C14 Laves phase BaMg2 by r²SCAN → energy above hull 0.0 meV/atom, cohesive energy 1.92 eV/atom, states at Fermi level 0.82 per eV per atom, unenhanced Sommerfeld coefficient 5.82 mJ/(mol K²), density 3.03 g/cm³
Ta3Pd2 (I4/mmm) by PBEsol+DMFT → electronic heat capacity coefficient γ 9.255 mJ/(mol K²)
tetragonal Pd4SO3 (I-42m) by PBEsol+DMFT → electronic heat capacity coefficient γ 2.696 mJ/(mol K²)
K3VO3S (P21/m) by r²SCAN → isochoric heat capacity (50 K) 56.8 J/(mol K), isochoric heat capacity (100 K) 108.8 J/(mol K), isochoric heat capacity (200 K) 150.4 J/(mol K), isochoric heat capacity (298 K) 168.0 J/(mol K), isochoric heat capacity (600 K) 188.8 J/(mol K), isochoric heat capacity (1000 K) 195.2 J/(mol K)
Sr3Mn2IrO9 (P-3m1) by r²SCAN+U → energy above hull 27 meV/atom, states at Fermi level 0.28 per eV per atom, unenhanced Sommerfeld coefficient 10.1 mJ/(mol K²), density 6.54 g/cm³, formation energy with spin-orbit coupling -2.326 eV/atom
trigonal CaY (P3m1) by r²SCAN → energy above hull 58 meV/atom, cohesive energy 3.04 eV/atom, states at Fermi level 0.59 per eV per atom, unenhanced Sommerfeld coefficient 2.78 mJ/(mol K²), density 2.83 g/cm³
hexagonal TmV6Sn6 (P6/mmm) by r²SCAN (remark: 4f levels left out) → energy above hull 0.0 meV/atom, states at Fermi level 0.30 per eV per atom, unenhanced Sommerfeld coefficient 9.2 mJ/(mol K²), density 8.29 g/cm³, formation energy with spin-orbit coupling -0.254 eV/atom
hexagonal YNiPt (P-62m) by r²SCAN → energy above hull 103 meV/atom, cohesive energy 5.63 eV/atom, states at Fermi level 0.49 per eV per atom, unenhanced Sommerfeld coefficient 3.48 mJ/(mol K²), density 10.88 g/cm³, formation energy with spin-orbit coupling -0.796 eV/atom
ScMg2ZrCu2Au2 (P-4m2) by r²SCAN → energy above hull 29 meV/atom, cohesive energy 3.93 eV/atom, states at Fermi level 0.59 per eV per atom, unenhanced Sommerfeld coefficient 11.20 mJ/(mol K²), density 8.44 g/cm³, formation energy with spin-orbit coupling -0.475 eV/atom
monoclinic Li3ScU2Se6 (C2/m) by r²SCAN → energy above hull 27 meV/atom, cohesive energy 4.55 eV/atom, states at Fermi level 0.07 per eV per atom, unenhanced Sommerfeld coefficient 2.0 mJ/(mol K²), density 6.02 g/cm³, formation energy with spin-orbit coupling -1.632 eV/atom
rhombohedral Cu3NbTeSe3 (R3m) by r²SCAN → vibrational entropy (50 K) 38.4 J/(mol K), vibrational entropy (100 K) 109.6 J/(mol K), vibrational entropy (200 K) 220.0 J/(mol K), vibrational entropy (298 K) 293.6 J/(mol K), vibrational entropy (600 K) 428.8 J/(mol K), vibrational entropy (1000 K) 529.6 J/(mol K)
Cu2Sb-type manganese aluminum germanide (MnAlGe) (P4/nmm) by r²SCAN → energy above hull 20 meV/atom, cohesive energy 3.76 eV/atom, states at Fermi level 0.31 per eV per atom, unenhanced Sommerfeld coefficient 2.16 mJ/(mol K²), density 5.76 g/cm³ [experimental value: density 5.65 g/cm³ (tetragonal)]
monoclinic Y7ScO12 (C2/c) by r²SCAN, harmonic → vibrational entropy at 298 K by r2SCAN 386 J/(mol K), highest phonon at Γ without the LO shift by r2SCAN 601 cm⁻¹, most imaginary phonon (negative, or 0 if there is none) by r2SCAN 0 cm⁻¹, lowest optical phonon at Γ (negative if imaginary) by r2SCAN 111 cm⁻¹, mean phonon frequency by r2SCAN 326 cm⁻¹, zero-point energy by r2SCAN 60.6 meV per atom
cubic LuZrRu2 (Fm-3m) by PET-OMAD-S (machine-learned potential) → mean linear thermal expansion coefficient at 300 K 8.368 10⁻⁶/K, mean Grüneisen parameter at 300 K 1.742, heat capacity at constant pressure at 300 K 96.68 J/(mol K), entropy at 298.15 K 139.96 J/(mol K)
NiAs-type chromium monoantimonide (CrSb) by r²SCAN → isochoric heat capacity (50 K) 14.4 J/(mol K), isochoric heat capacity (100 K) 32.2 J/(mol K), isochoric heat capacity (200 K) 44.0 J/(mol K), isochoric heat capacity (298 K) 47.2 J/(mol K), isochoric heat capacity (600 K) 49.2 J/(mol K), isochoric heat capacity (1000 K) 49.6 J/(mol K) [experimental value: heat capacity 12.7 cal/(mol K) (298 K)]
orthorhombic YPdAl (Pnma) by r²SCAN → energy above hull 0.0 meV/atom, cohesive energy 4.85 eV/atom, states at Fermi level 0.44 per eV per atom, unenhanced Sommerfeld coefficient 3.09 mJ/(mol K²), density 6.21 g/cm³
Cu2MgGeTe4 (I-42m) by r²SCAN+rVV10 → vibrational entropy (50 K) 54.4 J/(mol K), vibrational entropy (100 K) 131.2 J/(mol K), vibrational entropy (200 K) 245.6 J/(mol K), vibrational entropy (298 K) 320.0 J/(mol K), vibrational entropy (600 K) 456.0 J/(mol K), vibrational entropy (1000 K) 556.8 J/(mol K)
La2Ir4Ge3Sb (P-4m2) by r²SCAN → energy above hull 20 meV/atom, cohesive energy 5.88 eV/atom, states at Fermi level 0.35 per eV per atom, unenhanced Sommerfeld coefficient 8.2 mJ/(mol K²), density 11.84 g/cm³, formation energy with spin-orbit coupling -0.812 eV/atom
tetragonal ordered ZrSiTe0.5S0.5 (P4mm) by r²SCAN → energy above hull 35 meV/atom, cohesive energy 5.42 eV/atom, states at Fermi level 0.12 per eV per atom, unenhanced Sommerfeld coefficient 0.84 mJ/(mol K²), density 5.53 g/cm³, formation energy with spin-orbit coupling -1.091 eV/atom
CrV3Se6 (P-1) by r²SCAN → isochoric heat capacity (50 K) 72 J/(mol K), isochoric heat capacity (100 K) 160 J/(mol K), isochoric heat capacity (200 K) 220 J/(mol K), isochoric heat capacity (298 K) 235 J/(mol K), isochoric heat capacity (600 K) 246 J/(mol K), isochoric heat capacity (1000 K) 248 J/(mol K)
rhombohedral ordered In0.5Ga2.5As2 (R3m) by r²SCAN+rVV10 → energy above hull 61 meV/atom, cohesive energy 3.30 eV/atom, states at Fermi level 0.08 per eV per atom, unenhanced Sommerfeld coefficient 0.90 mJ/(mol K²), density 5.37 g/cm³
tetragonal Y2Sn3Sb (I41/amd) by r²SCAN+rVV10, harmonic → top of the phonon spectrum by r2SCAN 184 cm⁻¹, vibrational entropy at 298 K by r2SCAN 247.2 J/(mol K), most imaginary phonon (negative, or 0 if there is none) by r2SCAN 0 cm⁻¹, root-mean-square displacement of Sn along one axis at 0 K by r2SCAN 0.0389 Å, mean frequency of Sn's vibrations by r2SCAN 109 cm⁻¹, mean force constant of Sn by r2SCAN 93 N/m
A15 trimolybdenum silicide (Mo3Si) (Pm-3n) by PBEsol → lowest optical phonon at the zone centre (negative if imaginary) 145.6 cm⁻¹, mean linear thermal expansion coefficient at 300 K 5.726 10⁻⁶/K, mean Grüneisen parameter at 300 K 1.776, heat capacity at constant pressure at 300 K 91.44 J/(mol K), entropy at 298.15 K 100.48 J/(mol K) [experimental value: linear thermal expansion coefficient 7.11 10⁻⁶/K (cubic), heat capacity 22.219 cal/(mol K) (298 K), standard entropy 106.5 J/(mol K) (298 K)]
tetragonal Ba2Cu3AlGe4 (P-4m2) by r²SCAN → energy above hull 93 meV/atom, cohesive energy 3.85 eV/atom, states at Fermi level 0.39 per eV per atom, unenhanced Sommerfeld coefficient 9.2 mJ/(mol K²), density 6.36 g/cm³